Simulation summary

CoAlO3 (R3c), species: Fe | r2SCAN meta-GGA | energy released on reaction with solid Fe 1.93 eV per Fe atom | first-step mass gain due to Fe uptake 10.4 %